Computed values

Within r2SCAN with HSE06 band edges, interstitial H in Cd2BeO3 (Cmc21) (in the growth that favours it most) is found to have a formation energy for E$_{F}$ in the middle of the band gap of -0.07 eV.
Within PBEsol+DMFT at 600 K with a fixed double counting, Fe5Co3Ni2 (P2/m) is found to have a relative DMFT spectral weight of the magnetic ions at the poorer gap edge (taken as 0 for no gap or a gap set by a wide band) of 0.00 % and an average long-lived magnetic moment of the Fe atoms from DMFT of 2.37 Bohr magnetons.
The (0001) surface of Lu3Ni25 (P3m1) was studied in r²SCAN, where its specific surface energy equals 2.04 J m⁻².
Within r2SCAN+U, Np$_{3}$O$_{12}$Rb$_{2}$Sc (C2/m) is found to have a Np 5f PDOS per atom integrated over occupied states of 3.5, a barycentre of the filled part of the Np 5f band referenced to the valence band edge E$_{v}$ of -1.64 eV, an O 2p PDOS per atom integrated over occupied states of 4.5 and a barycentre of the filled part of the O 2p band referenced to the valence band edge E$_{v}$ of -2.16 eV.
Within r2SCAN+rVV10, LaSr$_{2}$Te$_{3}$ (P$\bar{3}$m1) is found to have a D(E$_{F}$) of 0.32 per eV per atom.
IrNiO$_{4}$ (Cmmm) was studied in r2SCAN+U, where its net spin moment equals 0.00 μB per atom.
C₂H₇AgN₆O (P2₁/c) was studied in r2SCAN+rVV10, where its ΔE$_{hull}$ equals 274 meV/atom, its atomisation energy per atom equals 4.01 eV atom⁻¹ and its density ρ equals 2.64 g/cm^3.
Within r²SCAN, GeO$_{4}$Pd (I4$_{1}$md) is found to have a density ρ of 6.74 g/cm^3, a decomposition energy ΔE$_{d}$ (compound minus competing phases) of 9 meV/atom and an atomisation energy per atom of 4.32 eV atom⁻¹.
Al$_{2}$BeN$_{4}$Si(102) (I$\bar{4}$2m) was studied in r²SCAN, where its valence band maximum below the vacuum level equals 5.33 eV.
CeCuNaTe$_{3}$ (Cmcm) was studied in r2SCAN+rVV10, where its ΔE$_{hull}$ equals 43 meV/atom, its atomisation energy per atom equals 3.88 eV atom⁻¹, its density ρ equals 5.77 g/cm^3 and its spin-orbit-corrected formation energy per atom equals -1.030 eV atom⁻¹.
Co$_{4}$Ge$_{3}$PY$_{2}$ (P4mm) was studied in r²SCAN, where its Drude plasma frequency equals 3.57 eV, its √⟨v_F²⟩ equals 4.08 ×10⁵ m/s, its λ × ρ$_{0}$ equals 17.0 ×10⁻¹⁶ Ω m², its ω$_{p}$,min equals 3.24 eV, its Drude plasma energy (maximum over directions) equals 4.15 eV and its ρλ along the most favorable axis equals 13.7 ×10⁻¹⁶ Ω m².
Within r²SCAN, FeGe$_{3}$La (I4mm) is found to have a normalized volume derivative of the magnetic moment, (V/M)(dM/dV) of 2.48 and a B of 85.6 GPa.
AlFeO$_{4}$Sr (I$\bar{4}$) was studied in HSE, where its calculated direct band gap equals 4.34 eV.
Mobile holes (h⁺) in TlSe-type InTe was studied in HSE06 + SOC, where its maximum power factor per unit relaxation time (PF/τ) at room temperature equals 3.6 ×10¹⁰ W/(m K² s), its maximum power factor per unit relaxation time (PF/τ) at 600 K equals 7.9 ×10¹⁰ W/(m K² s) and its maximum power factor per unit relaxation time (PF/τ) at 900 K equals 12 ×10¹⁰ W/(m K² s).
Within r²SCAN, the (100) surface of MgZn2O3 (Cmc21) is found to have a specific surface energy of 1.19 J m⁻².
Tl3CeY2S6 (C2/m) was studied in r2SCAN+rVV10, where its magnetic moment on the cerium atom equals 0.99 Bohr magnetons.
Within r2SCAN + SOC, Ba$_{2}$N$_{2}$O$_{12}$Si$_{6}$Sr (P$\bar{3}$) is found to have a valence-band spin splitting of 0.00 meV, a valence-band spin-splitting coefficient α of 0.00 eV Å, a spin splitting Δ$_{CB}$ of 0.00 meV and a spin-splitting parameter α of the conduction band of 0.00 eV Å.
C$_{5}$OSc$_{12}$ (C2/m) was studied in r²SCAN, where its ρλ along the worst axis equals 165 ×10⁻¹⁶ Ω m² and its current spin polarisation P equals 8 %.
CB electrons in GaIY (P$\bar{3}$m1) was studied in HSE06 + SOC, where its maximum power factor per unit relaxation time (PF/τ) at room temperature equals 8.7 ×10¹⁰ W/(m K² s), its maximum power factor per unit relaxation time (PF/τ) at 600 K equals 21 ×10¹⁰ W/(m K² s) and its maximum power factor per unit relaxation time (PF/τ) at 900 K equals 33 ×10¹⁰ W/(m K² s).
Within r²SCAN, Al$_{4}$Ga$_{3}$Ti$_{2}$ (C2/m) is found to have an Al 3p PDOS per atom integrated over occupied states of 2.1 and an E$_{F}$-referenced center of mass of the occupied Al 3p partial DOS of -3.84 eV.
Within r²SCAN, Ca8AuP5 (I-4) is found to have an electron DOS mass m$_{de}$ of 7.9 m_e, a N$_{c}$ at room temperature of 5.6e+20 cm⁻³, an energy difference between the first and second conduction bands of 0.14 eV, a hole effective mass of 1.5 m_e, a m*$_{DOS}$,h of 3.4 m_e and an effective density of states in the valence band at room temperature of 1.6e+20 cm⁻³.
Co$_{4}$InTi$_{5}$ (P4/mmm) was studied in r²SCAN, where its interband imaginary permittivity ε″ at 3 eV equals 24 and its interband imaginary permittivity ε″ at 5 eV equals 11.
O$_{3}$PbTc (Fd$\bar{3}$m) was studied in r²SCAN, where its D(E$_{F}$) with spin-orbit interaction equals 0.22 per eV per atom.
The $\mathrm{Pt_{Fe}}$ defect (site 1 of 3) in Co$_{3}$Fe$_{3}$Mn (Fmm2) (8.33% Pt) was studied in GGA-PBEsol, where its DOS within ~0.4 eV of E$_{F}$ equals 1.216 states/eV per atom, its degree of spin polarisation around E$_{F}$ equals -20.33 %, its net spin magnetisation per cell equals 52.64 Bohr magnetons and its largest single-site spin moment (m$_{max}$) equals 2.630 Bohr magnetons.
Within r2SCAN+rVV10, Cd$_{3}$STe$_{2}$ (P3m1) is found to have a m$_{e}$* (∥ ab) of 0.12 m_e and an electron mass parallel to the c-axis of 0.12 m_e.
Within r2SCAN+rVV10 with HSE06 band edges, tantalum(100)/1L tin disulfide (remark: the sheet didn't stay whole; this method failed a lab check: a barrier's change between two contacts, against spectra) is found to have an n-type SBH of 0.686 eV and a p-type SBH of 1.778 eV.
CuSbSr (P6$_{3}$/mmc) was studied in r2SCAN+rVV10, where its rate of change of the band gap with pressure equals -0.4 meV/GPa, its calculated band gap volume deformation potential equals 0.02 eV, its calculated volume deformation potential of the minimum direct band gap equals -0.66 eV and its B equals 53.1 GPa.
Within r2SCAN+rVV10, amorphous Si58Ba21La21 oxynitride with 38% N (remark: a learned potential made the glass) is found to have a density ρ of 4.430 g/cm^3, an elastic modulus of 88.995 GPa, a mean cationic coordination number ⟨CN⟩ of 5.412, an average bond distance of 2.276 Å and an energy of formation of -2.499 eV atom⁻¹.
FeGdH$_{6}$Na (F$\bar{4}$3m) was studied in r²SCAN, where its heat of formation equals -0.49 eV atom⁻¹.
Within r²SCAN, B$_{18}$Ba$_{2}$La(113) (P4/mmm) (outermost layer 9 B, subsurface Ba$_{2}$La) is found to have a direction-averaged surface stress (tensile positive) of 0.5 N/m.
Within r2SCAN+rVV10, RbSe$_{2}$Sm (R$\bar{3}$m) (at 300 K) is found to have a κ$_{L}$ along a of 3.8 W m-1 K-1, a b-direction phonon thermal conductivity k$_{ph}$ of 3.8 W m-1 K-1 and a c-axis phonon thermal conductivity k$_{ph}$ of 2.2 W m-1 K-1.
C$_{7}$H$_{20}$ClO$_{2}$PSi$_{2}$ (P$\bar{1}$) was studied in r2SCAN+rVV10, where its heat of formation equals -0.43 eV atom⁻¹.